Task: estimate the r2SCAN result for Ca2VSbO6 (Cmc21).
Answer: magnetic moment 0.00 μ_B/atom

Q: What does PBE give for the Y-Ir-Cd compound YIr₄Cd (F4̄3m)?
A: The magnetic moment is 0.00 μ_B/atom.

Task: estimate the r2SCAN+rVV10 result for Li₂GeSiO₅ (P1).
Answer: magnetic moment 0.00 μ_B/atom

Task: estimate the r2SCAN+rVV10 result for the silver lutetium fluoride AgLuF₄ (I4₁/amd).
Answer: magnetic moment 0.00 μ_B/atom